First-principles data

compound	symmetry	functional	result
As1 Se2	C2	r2SCAN meta-GGA	conventional cell volume (24 atoms) 694.1 Å³
Mo1 N2 Ti3	Imm2	DFT-LDA	conventional cell volume 143.0 Å³; number of atoms in the cell 12